DFT results

DFT (r2SCAN) gives Ag9Ge2O8I [C2/m] a bulk elastic modulus of 74 GPa. r2SCAN+U gives Cr2ReO6 (chromium rhenium oxide) [P42/mnm] a bulk elastic modulus of 237 GPa. DFT (r2SCAN) gives the Mg-Nb-Fe compound MgNbFe4 [F-43m] a bulk elastic modulus of 144 GPa. DFT (r2SCAN) gives Dy(HCO2)3 [R3m] a bulk elastic modulus of 95 GPa. DFT (r2SCAN) gives Li2Ag4P6O18·2H2O [P-1] a bulk elastic modulus of 47 GPa. DFT (r2SCAN) predicts that CoPS [Pca21] has a bulk elastic modulus of 159 GPa. DFT (r2SCAN) predicts that Zr3Ir2In3 [P-62m] has a bulk elastic modulus of 136 GPa. r2SCAN+U gives Ga2Cr4O9 (gallium chromium oxide) [P-3c1] a bulk elastic modulus of 235 GPa.